* Ba2CN2BrCl (space group Cm): SevenNet-0+D3(BJ) (machine-learned potential) volume of the conventional unit cell (Z = 2) 361.2 Å³
* Hg3Pb3S4Te2 (space group P3m1): SOGGA volume of the conventional unit cell (Z = 1) 393.1 Å³
* Hg3CdMgS5 (space group R3m): r²SCAN+D3(BJ) volume of the conventional unit cell (hexagonal axes, 30 atoms) 744.5 Å³
* InFe2S2 (space group I4/mmm): GGA-PBEsol volume of the conventional unit cell (10 atoms) 164.3 Å³
* W12Nb4Ta10CsS4 (space group P4/mmm): r²SCAN volume of the conventional unit cell (31 atoms) 570.4 Å³, volume per atom 18.40 Å³
* Al3RuNb2 (space group R-3m): N12 volume of the conventional unit cell (hexagonal axes, Z = 3) 272.7 Å³
* V3Ti (space group Cmmm): r²SCAN volume of the conventional unit cell (8 atoms) 116.0 Å³
* Ti4InN5 (space group R-3m): r²SCAN volume of the conventional unit cell (hexagonal axes) 303.3 Å³, number of formula units Z 3, volume per atom 10.11 Å³